formula & space group & method & electron effective mass along [010] [mₑ] & m_e*[001] [mₑ] \\
\hline
MgZnV4O10 & Amm2 & r2SCAN+U & 2.3 & 26 \\